Calculated properties

## tetragonal CsNaO4Os (I-4, tetragonal), (100)-plane biaxial strain: -1.5%, cell clamped out of plane
PBEsol results
lowest optical phonon at the zone centre (negative if imaginary): 72.50 cm⁻¹
mean electronic relative permittivity: 2.686
long-wavelength refractive index (mean over directions): 1.639

## rhombohedral ordered In0.2Ga0.8P (R3m, rhombohedral), uniaxially strained by +2% along [0001]
r²SCAN results
lowest optical phonon at the zone centre (negative if imaginary): 50.58 cm⁻¹
mean electronic relative permittivity: 9.634
long-wavelength refractive index (mean over directions): 3.104

## orthorhombic AsBiGa2O8 (Cmmm, orthorhombic), lattice fixed to that of Ga2BiSbO8
SevenNet-0 (machine-learned potential) results
lowest optical phonon at the zone centre (negative if imaginary): 92.97 cm⁻¹

## ZrTaC (P21/m)
PBEsol results
lowest optical phonon at the zone centre (negative if imaginary): 122.5 cm⁻¹

## tetragonal Al2GaSb3 (I-4m2, tetragonal), at 1.5 GPa
PET-OMat-S (machine-learned potential) results
lowest optical phonon at the zone centre (negative if imaginary): 57.02 cm⁻¹
mean lattice thermal conductivity at 300 K: 30.80 W/(m K)
lattice thermal conductivity across the c axis at 300 K: 33.28 W/(m K)
mean lattice thermal conductivity at 300 K with a single isotope of each element: 31.35 W/(m K)

## orthorhombic AsGa4N2Sb (Pmm2, orthorhombic)
PBEsol results
lowest optical phonon at the zone centre (negative if imaginary): -86.85 cm⁻¹

## rhombohedral AlLa2LuS6 (R3, rhombohedral)
r²SCAN results
lowest optical phonon at the zone centre (negative if imaginary): 73.46 cm⁻¹
mean electronic relative permittivity: 6.479
long-wavelength refractive index (mean over directions): 2.546
birefringence (extraordinary less ordinary index): -0.063

## MgYScAl (F-43m)
LDA results
lowest optical phonon at the zone centre (negative if imaginary): 188.9 cm⁻¹

## WNi4 (I4/m), +1% uniaxial strain along [100]
r²SCAN results
lowest optical phonon at the zone centre (negative if imaginary): 178.9 cm⁻¹

## tetragonal PPbPt5 (P4/mmm, tetragonal)
GAM results
lowest optical phonon at the zone centre (negative if imaginary): 61.27 cm⁻¹

## tetragonal AgCuHgS4Sn (I-4, tetragonal), +1.5% (001) biaxial strain
PBEsol results
lowest optical phonon at the zone centre (negative if imaginary): 34.00 cm⁻¹

## Ti3S2Se4 (P-3m1)
r²SCAN+D3(BJ) results
lowest optical phonon at the zone centre (negative if imaginary): 25.60 cm⁻¹

## chalcopyrite zinc germanium nitride
HSE06 results
lowest optical phonon at the zone centre (negative if imaginary): 175.4 cm⁻¹

## tetragonal CoSiSr (P4/nmm, tetragonal)
r²SCAN results
lowest optical phonon at the zone centre (negative if imaginary): 92.29 cm⁻¹

## hexagonal Hf2NTi (P63/mmc, hexagonal)
r²SCAN results
lowest optical phonon at the zone centre (negative if imaginary): 42.31 cm⁻¹

## orthorhombic LaLuS3 (Cmcm, orthorhombic)
PBEsol results
lowest optical phonon at the zone centre (negative if imaginary): 53.76 cm⁻¹

## tetragonal Fe2PdPt (P4/mmm, tetragonal)
r²SCAN results
lowest optical phonon at the zone centre (negative if imaginary): 107.7 cm⁻¹

## rhombohedral ClF6Rb (R-3m, rhombohedral), lattice fixed to that of RbBrF6
r²SCAN results
lowest optical phonon at the zone centre (negative if imaginary): -30.00 cm⁻¹
mean electronic relative permittivity: 2.314
long-wavelength refractive index (mean over directions): 1.521
birefringence (extraordinary less ordinary index): 0.029

## tetragonal KMg4Sb3 (P4/mmm, tetragonal), at 2 GPa
PBEsol results
lowest optical phonon at the zone centre (negative if imaginary): 58.72 cm⁻¹

## rhombohedral LiS2Y (R3m, rhombohedral)
PBEsol results
lowest optical phonon at the zone centre (negative if imaginary): 124.8 cm⁻¹
mean electronic relative permittivity: 6.045
long-wavelength refractive index (mean over directions): 2.459
birefringence (extraordinary less ordinary index): -0.185

## chalcopyrite copper gallium sulfide, -1.5% (001) biaxial strain
r²SCAN results
lowest optical phonon at the zone centre (negative if imaginary): 84.90 cm⁻¹

## rhombohedral As2In7Sb5 (R3m, rhombohedral), uniaxially strained by -0.75% along [11-20]
r²SCAN results
lowest optical phonon at the zone centre (negative if imaginary): 21.19 cm⁻¹

## trigonal Hf2Ru (P-3m1, trigonal)
SevenNet-l3i5 (machine-learned potential) results
lowest optical phonon at the zone centre (negative if imaginary): 69.41 cm⁻¹

## orthorhombic AtCl2Li3 (Imm2, orthorhombic), -1.2% (001) biaxial strain
PBEsol results
lowest optical phonon at the zone centre (negative if imaginary): 53.13 cm⁻¹
mean electronic relative permittivity: 3.144
long-wavelength refractive index (mean over directions): 1.773